Simulation summary

MnNi [R-3m] by SevenNet-0 (machine-learned potential) (remark: not the ground state) => volume of the conventional unit cell (hexagonal axes, 6 atoms) 65.13 Å³
Hg4 S1 Se1 Te2 [Pmm2] by Stillinger-Weber (force field) => volume of the conventional unit cell 239.5 Å³, number of atoms in the cell 8, volume per atom 29.94 Å³
Au9 Zn4 [I4/m] by r2SCAN meta-GGA => volume of the conventional unit cell (Z = 2) 427.2 Å³
Tb2FeCo2 [Immm] by r2SCAN meta-GGA => volume of the conventional unit cell 179.7 Å³, number of formula units Z 2
Au1 Bi2 Cs3 K2 [R3̄m] by PET-OMat-S (machine-learned potential) => volume of the conventional unit cell (hexagonal axes) 1083 Å³, number of atoms in the cell 24
cesium tin iodide [Pnma] by r2SCAN+rVV10 => volume of the conventional unit cell (Z = 4) 910.6 Å³, volume per atom 45.53 Å³
Au1 O16 Si7 [C2] by r2SCAN meta-GGA => volume of the conventional unit cell 698.4 Å³, number of atoms in the cell 48, volume per atom 14.55 Å³
Cd2 Se1 Te1 [R3m] by Stillinger-Weber (force field) => volume of the conventional unit cell (hexagonal axes) 368.9 Å³, number of formula units Z 3
rhombohedral lead zirconate [R3m] by DFT-LDA => volume of the conventional unit cell (hexagonal axes) 212.2 Å³, number of formula units Z 3
Ba1 Li4 Y4 [I4/mmm] by SevenNet-0 (machine-learned potential) => volume of the conventional unit cell 549.0 Å³, number of formula units Z 2
cubic boron arsenide by WC => volume of the conventional unit cell 108.6 Å³, number of atoms in the cell 8
ScZr2P [Cmcm] by r2SCAN meta-GGA => volume of the conventional unit cell 321.5 Å³, number of formula units Z 4